At the r2SCAN+rVV10 level, LuPt3Ge in P4mm shows an average volume per atom of 18 A^3/atom.
At the r²SCAN level, MgZr3C2 in P63/mmc shows an a-axis lattice constant of 3.344 Å, a c-axis lattice parameter of 21.30 Å, a crystal density of 5.184 g/cm^3 and an average nearest-neighbour interatomic distance of 2.458 Å.
At the r2SCAN+rVV10 with HSE06 band edges level, cubic YNiBi(100) with a cubic MgO(100) overlayer shows a valence band lineup (MgO measured from YNiBi) of -3.70 eV and a conduction band lineup (MgO measured from YNiBi) of 2.77 eV.
According to r²SCAN, GdZrAu2Ga2 in P-6m2 has an ε_1 at 633 nm of 4.4 and a dielectric loss factor ε″ at 633 nm wavelength of 21.